Simulation summary

Formula & Symmetry & Method & DOS effective mass m_d* of the conduction band [m_e] & CB effective density of states at room temperature [per cm³] & Energy offset of the second conduction band from the first [eV] & Hole effective mass m_p* [m_e] & m_dh* [m_e] & 300 K effective density of valence-band states N_V [per cm³] \\
\hline
NaPtPaS3 & Cmcm & DFT-r2SCAN & 16 & 1.6e+21 & 0.00 & 1.5 & 3.9 & 1.9e+20 \\
Fr2NaSbBr6 & Fm-3m & r2SCAN+rVV10 & 1.2 & 3.1e+19 & 0.96 & 1.9 & 6.8 & 4.4e+20 \\